Computed values

compound  symmetry  theory  film extinction coefficient at 248 nm  n (film, λ = 248 nm)
AgVO3  R3c  r2SCAN+U with the gap of HSE06, with independent particles  0.67  2.48